First-principles data

Pt₂Sn (Pnma) by r2SCAN → absorption of a small sphere in water (400 to 700 nm) 15 μm²/μm³, absorption of a small sphere in water (700 to 1350 nm) 4.8 μm²/μm³